Calculated properties

r2SCAN gives cesium potassium silver fluoride (CsKAgF₆) (C2) an average QTAIM atomic volume of Cs of 38.0 Å³, an average QTAIM atomic volume of K of 19.9 Å³, an average QTAIM atomic volume of Ag of 11.1 Å³ and an average QTAIM atomic volume of F of 17.5 Å³.

r2SCAN predicts that calcium zinc germanide (Ca₃Zn₂Ge₄) (C2/m) has an elastic tensor component C44 of 36.8 GPa, an elastic tensor component C55 of 35.1 GPa, an elastic tensor component C66 of 56.5 GPa, an elastic tensor component C15 of 4.5 GPa, an elastic tensor component C25 of -4.7 GPa and an elastic tensor component C35 of -4.1 GPa.

OFR2 gives GeSn₁₁ (P31m) a computed band gap E_g of 0.0 eV.

r2SCAN+rVV10 shifted to the HSE06 gap predicts that Cs2LiCuCl6 (I4/mmm) has an index of refraction at 589 nm for light polarized perpendicular to the c-axis of 0.88 and a refractive index for 589 nm light polarised parallel to the c-axis of 0.87.

r2SCAN gives Np3ZrP4 (Cmmm) a magnetization of 0.75 T and a Fermi-level spin polarization of 29 %.

MACE-MPA-0 (machine-learned potential) gives the (100) facet of cesium tantalum oxide (Cs₃TaO₄) (I4̄2m) (12.2 Å film) a surface energy σ of 0.3 J/m².

r2SCAN+rVV10 predicts that the 121Sb Mössbauer spectrum of Sc6BiSb2Te3 (C2/m) has a Sb Mössbauer isomer shift with respect to InSb of 1.60 mm/s, an e²qQ for Sb of -0.21 mm/s, a principal component of the electric field gradient at the antimony site of 0.48 ×10²¹ V/m² and a η_Q(Sb) of 0.46.

r2SCAN gives Ba2TaNbO6 (Fm-3m) an orbital-resolved DOS at E_F for Ba 5d (eV⁻¹ per Ba atom) of 0.061, an orbital-resolved DOS at E_F for Ta 5d (eV⁻¹ per Ta atom) of 0.70, an orbital-resolved DOS at E_F for Nb 4d (eV⁻¹ per Nb atom) of 1.59 and an orbital-resolved DOS at E_F for O 2p (eV⁻¹ per O atom) of 0.065.

r2SCAN predicts that CsSbO₂ (C2/c) has a net magnetization of 0.0 μB/atom.

BEEF-vdW gives intermetallic Ni₃Cu (R3̄m) a DOS within ~0.2 eV of E_F of 1.327 states/eV per atom, an average v_F of 2.492 10⁵ m/s, a spin polarization P close to the Fermi level of -72.81 % and a maximum site-projected spin moment of 0.613 μB.

PET-OMat-S (machine-learned potential) gives hafnium iron cobalt silicide (HfFeCoSi) (P4₂22) an elastic constant C44 of 78.64 GPa and a Poisson's ratio ν_H in the Hill approximation of 0.391.

HSE06 predicts that Cs₃SO₄H (P4̄3m) (+2% uniaxial strain along [111]) has a computed minimum vertical band gap of 4.062 eV, a m_h* (harmonic average over directions) of 0.575 m0, an E(ε) − E(0) of 0.598 meV atom⁻¹ and a uniaxial stress σ (positive in tension) of 0.494 GPa.

HSE06 predicts that a (110)-oriented Al₈SbAs₇ surface (F4̄3m) (outermost layer Al₄SbAs₃, subsurface Al₄As₄, from the bulk band edges) has an E_vac − E_CBM of 4.0 eV.

rMS-RPBEl predicts that intermetallic ZrAg₂In (F4̄3m) has a formation energy of -0.1 eV/atom.

r2SCAN gives TaRuZn (Cmcm) a reflectance at 450 nm of 49 %, a reflectance at 550 nm of 47 %, a reflectance at 633 nm of 46 % and a reflectance at 650 nm of 45 %.

r2SCAN predicts that calcium rhodium phosphide (Ca₄Rh₈P₇) (P2₁/m) has a mean net atomic charge of Ca from Bader analysis of 1.42 e, a mean net atomic charge of Rh from Bader analysis of -0.36 e and a mean net atomic charge of P from Bader analysis of -0.40 e.

r2SCAN + spin-orbit coupling predicts that hole transport in Ga₂SbS₄ (P4/nnc) has a S at carrier concentration 1e+18 cm⁻³ and T = 300 K of 656 uV/K, a S at carrier concentration 1e+19 cm⁻³ and T = 300 K of 458 uV/K, a S at carrier concentration 1e+20 cm⁻³ and T = 300 K of 264 uV/K and a S at carrier concentration 1e+21 cm⁻³ and T = 300 K of 97 uV/K.

r2SCAN with HSE06 band edges gives V_O in RbZn₂(HPO₄)(PO₄) (P1̄) (site 2i at 0.15 0.61 0.88) (remark: further charges may be stable; From another starting structure this defect rearranged the whole cell, so a lower form exists, its energies are upper limits, and its levels may be wrong) a (0/+2) CTL above the VBM of 2.34 eV and a (0/+2) CTL below the CBM of 3.62 eV.

rVV10 predicts that zirconium titanium sulfide (Zr₂TiS₆) (C2/m) has a lowest optical phonon frequency at Γ (imaginary shown as negative) of -65.16 cm⁻¹.

r2SCAN gives calcium titanium ruthenium oxide (Ca₂TiRuO₆) (P2₁/c) an orbital-resolved DOS at E_F for Ca 3d (eV⁻¹ per Ca atom) of 0.023, an orbital-resolved DOS at E_F for Ti 3d (eV⁻¹ per Ti atom) of 0.19, an orbital-resolved DOS at E_F for Ru 4d (eV⁻¹ per Ru atom) of 1.65 and an orbital-resolved DOS at E_F for O 2p (eV⁻¹ per O atom) of 0.11.

r2SCAN+rVV10 gives titanium tin oxide (TiSnO₃) (P2₁/m) (at 300 K) a phonon frequency at 50% of cumulative κ_lat (grain size 100 nm) of 72 cm⁻¹ and a phonon frequency at 90% of cumulative κ_lat (grain size 100 nm) of 354 cm⁻¹.

r2SCAN gives intermetallic Mg₂Al₃ (R3̄m) a principal component of the electric field gradient at the magnesium site of 0.24 ×10²¹ V/m², a η_Q(Mg) of 0.00, a magnitude of the Mg quadrupole coupling constant of 1.18 MHz and a highest NQR transition frequency for Mg of 0.353 MHz.

r2SCAN with HSE06 band edges predicts that Al on Sn's site in Ag2MgSnS4 (I-4) (in the growth that favours it most) has a defect formation energy at mid-gap of 0.42 eV.

r2SCAN+rVV10 gives cesium lead copper sulfide (CsPbCuS₂) (P2/c) an average QTAIM atomic volume of Cs of 39.6 Å³, an average QTAIM atomic volume of Pb of 27.5 Å³, an average QTAIM atomic volume of Cu of 17.5 Å³ and an average QTAIM atomic volume of S of 33.8 Å³.